DFT results

HgCd₂S₃ (mercury cadmium sulfide) in Cc by r2SCAN+rVV10 → Fröhlich polaron coupling constant αe of conduction-band electrons 0.52, electron Fröhlich polaron binding energy E_pol 14.7 meV, phonon-renormalised electron mass (Fröhlich polaron) 0.115 m₀, Fröhlich αh 1.34, Fröhlich polaron binding energy for holes 38.21 meV, Fröhlich polaron mass for holes 1.012 m₀
delafossite CuScO2 in R-3m by r2SCAN → Fröhlich polaron coupling constant αe of conduction-band electrons 1.31, electron Fröhlich polaron binding energy E_pol 90.2 meV, phonon-renormalised electron mass (Fröhlich polaron) 0.952 m₀, Fröhlich αh 2.23, Fröhlich polaron binding energy for holes 155.0 meV, mean longitudinal optical phonon energy ħω_LO 67 meV